| compound | space group | functional | result |
|---|---|---|---|
| Rh5Ir6Zn | Immm | r²SCAN | energy above hull 67 meV/atom; cohesive energy 5.98 eV/atom; states at Fermi level 1.06 per eV per atom; unenhanced Sommerfeld coefficient 30.0 mJ/(mol K²); density 17.2 g/cm³; formation energy with spin-orbit coupling -0.040 eV/atom |
| inverse Heusler Fe2RuGe | - | r²SCAN | energy above hull 57 meV/atom; cohesive energy 4.99 eV/atom; states at Fermi level 0.57 per eV per atom; unenhanced Sommerfeld coefficient 5.36 mJ/(mol K²); density 9.39 g/cm³ |